DFT results

crystal	symmetry	theory	result
Co4Ni15Ir	No. 123	DFT-r2SCAN	μ0M 1.06 T; spin polarization of the density of states at the Fermi level -75 %
MnNiRh14	No. 123	DFT-r2SCAN	μ0M 0.035 T; spin polarization of the density of states at the Fermi level -3 %
AgMnPuO6	No. 163	r2SCAN+U	μ0M 0.40 T
Ti5Mn4In	No. 123	DFT-r2SCAN	μ0M 0.17 T; spin polarization of the density of states at the Fermi level -52 %
SrCuMnSe3	No. 63	DFT-r2SCAN	μ0M 0.36 T; spin polarization of the density of states at the Fermi level 90 %
Nb2SbO6	No. 15	DFT-r2SCAN	μ0M 0.10 T; spin polarization of the density of states at the Fermi level 100 %
MnNbSe4	P2/m	r2SCAN+rVV10	μ0M 0.34 T; spin polarization of the density of states at the Fermi level 64 %
Fe3CrSn2(PO4)6	No. 146	r2SCAN+U	μ0M 0.051 T
Sr8Pd2N	No. 12	r2SCAN+rVV10	μ0M 0.025 T; spin polarization of the density of states at the Fermi level 8 %
RbPuCl5	No. 15	r2SCAN+rVV10	μ0M 0.22 T
LaCu3Ni4O12	No. 204	r2SCAN+U	μ0M 0.24 T; spin polarization of the density of states at the Fermi level 100 %
CrNi2	No. 12	DFT-r2SCAN	μ0M 0.13 T; spin polarization of the density of states at the Fermi level -24 %
Mg15Mn	No. 187	DFT-r2SCAN	μ0M 0.13 T; spin polarization of the density of states at the Fermi level -7 %
Rb2Co[B6O7(OH)6]2·4H2O	No. 2	r2SCAN+U	μ0M 0.057 T
ScNi4Ag	No. 216	DFT-r2SCAN	μ0M 0.19 T; spin polarization of the density of states at the Fermi level -63 %
Li6Ni5O10	P-1	r2SCAN+U	μ0M 0.38 T; spin polarization of the density of states at the Fermi level 100 %
Ca2Mn12P7	No. 174	DFT-r2SCAN	μ0M 0.080 T; spin polarization of the density of states at the Fermi level -3 %
Ti6Ni5Zn	No. 12	DFT-r2SCAN	μ0M 0.23 T; spin polarization of the density of states at the Fermi level 29 %
Ce2NpO6	No. 164	r2SCAN+U	μ0M 0.29 T
CdIrTeO6	No. 163	DFT-r2SCAN	μ0M 0.10 T
C18H26CuN4O4S2	No. 2	r2SCAN+rVV10	μ0M 0.024 T
C16H7CuN9	No. 2	r2SCAN+rVV10	μ0M 0.031 T
V6Cr5Ir	No. 71	DFT-r2SCAN	μ0M 0.15 T; spin polarization of the density of states at the Fermi level -62 %
CrGeIrO6	No. 102	r2SCAN+U	μ0M 0.13 T